First-principles data

r2SCAN predicts that NdAlH6 (R-3m, no. 166) has a unit cell volume (hexagonal axes, Z = 3) of 220.8 Å³ and a volume per atom of 9.200 Å³.